First-principles data

Compound & Symmetry & Functional & Result \\
\hline
Co$_2$ScTa & P4/mmm & DFT-r2SCAN & unsigned on-site spin magnetic moment (Sc, w/ SOC) 0.20 μ_B; unsigned on-site spin magnetic moment (Co, w/ SOC) 1.40 μ_B; total spin moment (SOC included) 2.03 μB per formula unit \\
AuCo$_2$FeN & P4/mmm & DFT-r2SCAN & unsigned on-site spin magnetic moment (Fe, w/ SOC) 2.71 μ_B; unsigned on-site spin magnetic moment (Co, w/ SOC) 1.54 μ_B; total spin moment (SOC included) 6.10 μB per formula unit \\